First-principles data

crystal  symmetry  functional  result
Rh2Cs3O4  #63  DFT (r2SCAN)  cell volume V (Z = 4) 770.8 Å³
U3NbSb5  P63/mcm  r2SCAN+rVV10  unit-cell volume 453.4 Å³; number of formula units Z 2
HfLaSrBaO6  #8  MACE-MPA-0 (machine-learned potential)  unit-cell volume (Z = 2) 330.9 Å³
V4AlLiO6  #12  PBE+U  volume of the conventional unit cell 234.7 Å³; number of atoms in the cell 24
CoZr4  #72  EAM (force field)  cell volume V 406.8 Å³; number of atoms in the cell 20
Pb3Sn  P4/mmm  r2SCAN+rVV10  cell volume 118.2 Å³; number of atoms in the cell 4
PdCo  #123  DFT-PBEsol  conventional cell volume 25.50 Å³; number of formula units Z 1
wurtzite cadmium sulphide  #186  SevenNet-l3i5+D3(BJ) (machine-learned potential)  cell volume V (Z = 2) 101.1 Å³
NiPdSi2  #26  PET-OMat-S (machine-learned potential)  cell volume V 108.4 Å³; number of atoms in the cell 8
full-Heusler SnHfNi2  #225  DFT-PBEsol  cell volume (16 atoms) 238.2 Å³; volume per atom 14.89 Å³
Cs2AgCoF6  Fm-3m  DFT (LDA)  unit-cell volume 610.9 Å³; number of atoms in the cell 40
ZnAg2Pt6  #69  HISS  conventional cell volume 551.7 Å³; number of formula units Z 4; volume per atom 15.33 Å³